Simulation summary

When NbNi4Al (space group C2/m) is calculated with r2SCAN, the volume of the conventional unit cell (Z = 2) is 145.7 Å³ and the volume per atom is 12.14 Å³.
We ran PBEsol on Pt2InAs (space group Pmn21) and found that its volume of the conventional unit cell is 141.9 Å³ and its number of atoms in the cell is 8.
When MgGa2TeSe3 (space group P1) is calculated with PBEsol, the conventional cell volume is 186.2 Å³ and the number of atoms in the cell is 7.
We ran PET-OMat-S (machine-learned potential) on Y2RuCoZn (space group Imm2) and found that its unit-cell volume (Z = 2) is 192.9 Å³.